Computed values

## YHf2N3 in P-3m1, (0001) surface
r²SCAN results
electron work function: 3.61 eV

## La4Se3S in Cmmm, (110) surface, ending in SeS over 2 La
r2SCAN+rVV10 results
electron work function: 5.19 eV

## (221) CsCl-type ThBi surface
r²SCAN results
electron work function: 3.50 eV

## (100) tetragonal Ta₄Mn surface in I4/m, 10.8 Å slab
GGA-PBEsol results
electron work function: 4.01 eV

## MgAlSi in Pnma, (210) surface
r²SCAN results
electron work function: 4.15 eV

## (011) orthorhombic TiRuGe surface in Ima2, terminated by Ge over Ti₂Ru₂
r²SCAN results
electron work function: 4.36 eV

## (0001) D019 Fe₃Ge surface, terminated by Fe₃Ge over Fe₃Ge
r²SCAN results
electron work function: 4.70 eV

## (001) orthorhombic Sc₃As₂ surface in Pnma
r²SCAN results
electron work function: 3.68 eV

## (0001) rhombohedral Sr₃N₂ surface in R3̄c
r²SCAN results
electron work function: 2.51 eV

## D023-ZrGa3 in I4/mmm, (001) surface, ending in 2 Ga over Ga
r²SCAN results
electron work function: 4.43 eV

## (100) tetragonal Pt₅NiGeSi₂ surface in I4̄m2, 5.8 Å slab
HISS results
remark: doubtful: the cell's symmetry or starting geometry may have kept it from a lower structure
electron work function: 5.05 eV

## (100) cubic ScAg₂In surface in Fm3̄m, terminated by ScIn over 2 Ag
r²SCAN results
electron work function: 3.82 eV

## (112) tetragonal SrPd₂As₂ surface in I4/mmm
r2SCAN+rVV10 results
electron work function: 3.95 eV

## (112̄0) hexagonal ZrIr₃B₄ surface in P6₃/m, terminated by B over Ir
r²SCAN results
electron work function: 4.93 eV

## (021) monoclinic MoAl₄ surface in Cm, terminated by Al over Al and MoAl₂
r²SCAN results
electron work function: 4.34 eV

## delta-WN in P-6m2, (0001) surface, ending in half a plane of N over W
r²SCAN results
electron work function: 5.88 eV
observed: WN (phase not stated): work function = 5 eV

## (112) tetragonal La₂Pd₅Si₂ surface in P4/mmm
r²SCAN results
electron work function: 3.79 eV

## (101̄0) trigonal Sc₂Pt₃Sn surface in P3̄m1, 4.0 Å slab
r2SCAN+SOC results
electron work function: 3.84 eV

## (101̄1) C14 ScRu₂ surface, terminated by a half-occupied layer of Ru over ScRu
r²SCAN results
electron work function: 3.66 eV

## (100) anti-Th3P4-type Y₄Sb₃ surface, terminated by Sb over 2 Y
r2SCAN+rVV10 results
electron work function: 3.75 eV

## (213) tetragonal Fe₂Ni surface in I4/mmm
r²SCAN results
electron work function: 4.26 eV

## (201̄) monoclinic Hg₂Ge₂AsP₃ surface in C2, terminated by P over Ge
r²SCAN results
electron work function: 5.44 eV

## TbCu4Au in F-43m, (110) surface, ending in half a plane of Cu over TbCu2Au
r²SCAN results
electron work function: 4.16 eV

## (110) tetragonal AgSnBi surface in I4mm, 11.9 Å slab
BLYP results
electron work function: 3.77 eV

## (010) orthorhombic Mg₂ZrIr₃ surface in Cmmm, 6.7 Å slab
BEEF-vdW results
electron work function: 4.68 eV

## BaAu2Si in I41/amd, (110) surface, 9.4 Å film
LAK results
electron work function: 3.10 eV

## CoAl3 in Pnma, (011) surface, no spin
r²SCAN results
electron work function: 4.25 eV

## CaCoN3 in C2/m, (010) surface, ending in CaCoN3 over CaCoN3
r²SCAN results
electron work function: 2.92 eV

## (011) orthorhombic Ba₃Al₂Ge₂ surface in Immm, terminated by a half-occupied layer of Ba over Ba and Ge
r²SCAN results
electron work function: 2.09 eV

## Sc2RuAg3 in P4/mmm, (001) surface, ending in Ag over Ag and Sc
r²SCAN results
electron work function: 3.77 eV

## Sc2SnTe in R-3m, (10-14) surface
r²SCAN results
electron work function: 4.10 eV

## (101) tetragonal FeNi₄ surface in I4/m, terminated by Fe over Ni
r²SCAN results
electron work function: 3.99 eV
observed: FeNi4 (Fm-3m): work function = 5 eV